Simulation summary

[r²SCAN+rVV10] MnCd4Te5 [I-4]: conventional cell volume (Z = 2) = 677.4 Å³, volume per atom = 33.87 Å³